{"formula": "ZnVPO6", "sg": "Cm", "xc": "HSE06+BSE", "binding energy of the lowest direct exciton [eV]": 1.559, "energy of the lowest bright exciton [eV]": 3.157}
{"formula": "Sr2ZnSbP", "sg": "Cmc2_1", "xc": "r2SCAN+rVV10 and r2SCAN", "largest longitudinal e [C/m²]": 0.21, "largest longitudinal d [pC/N]": 3.8, "largest shear d [pC/N]": 6.5, "size of hydrostatic d [pC/N]": 1.2, "largest longitudinal g [mV m/N]": 28.2, "largest thickness coupling k2 [%]": 0.5}
{"formula": "Cd3BeTe4", "sg": "P-43m", "case": "electrons", "xc": "r2SCAN with spin–orbit coupling", "Seebeck coefficient at 600 K (doping 1e+18 per cm³) [μV/K]": -326, "Seebeck coefficient at 600 K (doping 1e+19 per cm³) [μV/K]": -149, "Seebeck coefficient at 600 K (doping 1e+20 per cm³) [μV/K]": -58}
{"formula": "BaYTe2F", "sg": "P4/mmm", "xc": "HSE", "calculated band gap [eV]": 1.52}
{"formula": "KMnInBr4", "sg": "P2_1/m", "xc": "r2SCAN+U+rVV10", "electron density of states mass [m_e]": 0.89, "effective density of conduction states at 300 K [per cm³]": 2.1e+19, "distance to the next conduction band of its spin [eV]": 0.20, "hole mass [m_e]": 2.4, "hole density of states mass [m_e]": 2.8, "effective density of valence states at 300 K [per cm³]": 1.2e+20}
{"formula": "Ba3Hf2O7", "sg": "I4/mmm", "case": "oxygen self-interstitial (O_i), in the growth that favours it most", "xc": "r2SCAN with HSE06 band edges", "formation energy with Fermi level at valence band top (charge +2) [eV]": 2.56, "formation energy with Fermi level at valence band top (charge +1) [eV]": 1.62, "formation energy with Fermi level at valence band top (charge 0) [eV]": 1.61, "formation energy with Fermi level at valence band top (charge -1) [eV]": 4.51, "formation energy with Fermi level at valence band top (charge -2) [eV]": 6.61}
{"formula": "Al2O3-doped HfO2 glass (3.6 mol% Al2O3)", "xc": "r2SCAN+rVV10", "remark": "a learned potential made the glass", "density [g/cm³]": 9.24}
{"formula": "Na6NiO4", "sg": "Cc", "xc": "r2SCAN+U", "energy above hull [meV/atom]": 22, "density [g/cm³]": 3.03}
{"formula": "Ta3VCr8", "sg": "P3m1", "xc": "r²SCAN", "states at the Fermi level per eV per atom of its element (Ta 5d)": 0.48, "states at the Fermi level per eV per atom of its element (V 3d)": 1.14, "states at the Fermi level per eV per atom of its element (Cr 3d)": 0.84}
{"formula": "K2MnI5Br", "sg": "I4mm", "case": "on the lattice of Rb2MnI5Br", "xc": "r²SCAN", "lowest optical phonon at the zone centre (negative if imaginary) [cm⁻¹]": -28.73}
{"formula": "Ta2Nb3Ru2", "sg": "C2/m", "case": "Mössbauer hyperfine parameters of 99Ru", "xc": "r²SCAN", "isomer shift against Ru metal (Ru) [mm/s]": 0.01, "quadrupole coupling (Ru) [mm/s]": 0.35, "field gradient Vzz (Ru) [×10²¹ V/m²]": 4.56, "field gradient's asymmetry (Ru)": 0.54}
{"formula": "Fr4KP4", "sg": "Cm", "xc": "r2SCAN+rVV10 shifted to the HSE06 gap", "refractive index at 589 nm (at 16° from c)": 2.44, "refractive index at 589 nm (at 14° from b)": 2.45, "refractive index at 589 nm (nearly perpendicular to the bc plane)": 2.86}